| Compound | Functional | Remark | Result |
|---|---|---|---|
| Pnma Sb2Se3(101) on P-43m Cu3TaS4(110) | r2SCAN+rVV10 | - | W_sep 0.488 J m⁻²; minimum atom–atom distance between film and substrate 2.31 Å; interface dipole potential -0.0981 eV |
| Cr3C2(001) deposited on Rh(100) | r2SCAN+rVV10 | - | W_sep 6.07 J m⁻²; minimum atom–atom distance between film and substrate 2.15 Å; work function difference (Cr3C2 minus Rh) -0.25 eV |
| TaSi2(10-10) deposited on CuBr(110) | r2SCAN+rVV10 | this method failed a lab check: work of separation | W_sep 1.86 J m⁻² |
| CdZnTe2(100) [zincblende (110)] deposited on Sb2Te3(0001) | r2SCAN+rVV10 | - | W_sep 0.201 J m⁻²; minimum atom–atom distance between film and substrate 3.26 Å; interface dipole potential 0.161 eV |
| Fe3Si(100) deposited on CuAl(001) | r2SCAN+rVV10 | - | W_sep 4.14 J m⁻²; minimum atom–atom distance between film and substrate 2.43 Å; work function difference (Fe3Si minus CuAl) 0.165 eV |
| YScO3(001) deposited on BiOI(001) | r2SCAN+rVV10 | - | W_sep 0.34 J m⁻²; minimum atom–atom distance between film and substrate 3.29 Å; interface dipole potential 0.30 eV |
| Pbca HfO2(010) on Pnma YScO3(110) | r2SCAN+rVV10 | - | W_sep 2.86 J m⁻²; minimum atom–atom distance between film and substrate 1.97 Å; interface dipole potential 0.89 eV |
| I-42d ZnSnP2(110) on I-42d CdSiAs2(110) | r2SCAN+rVV10 | - | W_sep 1.72 J m⁻²; d_min across the interface 2.27 Å; interface dipole energy 0.11 eV |